{"compound": "ZrHfAg", "space_group": "P4/nmm", "system": "with the lattice vectors of ZrTaAg", "method": "PBEsol", "product of resistivity and electron mean free path along the c direction [10⁻¹⁶ Ω m²]": 19.00}